Computed values

1. Zn2Ag2Sc3 (C2/m): r2SCAN total magnetic moment 0.00 μB/formula unit
2. Au3VNb3 (P-6m2): WC (remark: not the ground state) total magnetic moment 1.70 μB/formula unit
3. Co2Zr2TiHfSi4 (C222): r2SCAN (remark: another spin order may be lower) total magnetic moment 3.22 μB/formula unit
4. Sn2ZnO5 (Cmcm): HSE06 total magnetic moment 0.00 μB/formula unit